Simulation summary

Q: What does MACE-MPA-0 (machine-learned potential) give for AlC3Nb6Si2 (No. 63)?
A: The cell volume is 681.2 Å³ and the number of atoms in the cell is 48.

Q: What does LDA give for LiMg2 (No. 164)?
A: The volume of the unit cell is 124.0 Å³ and the number of atoms in the cell is 6.

Q: What does r2SCAN give for Li2Na4O10S2 (No. 139)?
A: The cell volume V is 419.4 Å³, the number of atoms in the cell is 36 and the volume per atom is 11.65 Å³.

Q: What does PET-MAD-S 1.6 (machine-learned potential) give for As2LaRhRu (No. 119)?
A: The volume of the conventional unit cell is 192.1 Å³ and the number of atoms in the cell is 10.

Task: estimate the PBEsol result for Co2NiPd (No. 156).
Answer: unit cell volume 46.46 Å³ and number of formula units Z 1

Task: estimate the PET-OMat-S (machine-learned potential) result for Co2RuSc3Sn3 (No. 189).
Answer: unit-cell volume 162.9 Å³, number of atoms in the cell 9 and volume per atom 18.10 Å³

Q: What does r2SCAN give for BaMg5 (F-43m)?
A: The unit cell volume is 687.1 Å³ and the number of atoms in the cell is 24.

Q: What does SCAN+rVV10 give for Li3Ta2BiO9 (P-3m1)?
A: The volume of the unit cell (Z = 1) is 189.2 Å³.

Q: What does r2SCAN give for Rh3Ti (No. 194)?
A: The conventional cell volume (8 atoms) is 111.9 Å³.

Q: What does WC give for BaCuSb (No. 194)?
A: The unit-cell volume is 169.2 Å³ and the number of atoms in the cell is 6.

Task: estimate the r2SCAN result for Cd8O32Rh15Tl (No. 166).
Answer: volume of the unit cell (hexagonal axes, 168 atoms) 2070 Å³

Task: estimate the r2SCAN result for CuF7P (No. 74).
Answer: volume of the unit cell 466.2 Å³, number of formula units Z 4 and volume per atom 12.95 Å³

Task: estimate the r2SCAN+rVV10 result for Br6KPbY (No. 163).
Answer: unit-cell volume (18 atoms) 659.0 Å³

Task: estimate the PBEsol result for Au5Hg2Mg (No. 139).
Answer: unit cell volume (16 atoms) 286.7 Å³ and volume per atom 17.92 Å³

Task: estimate the r2SCAN result for F2MgO10Si4V2 (No. 12).
Answer: unit cell volume (Z = 2) 464.7 Å³

Task: estimate the PET-OMAD-S (machine-learned potential) result for ilmenite-type LiNbO3 (R-3).
Answer: unit-cell volume (hexagonal axes) 330.8 Å³ and number of formula units Z 6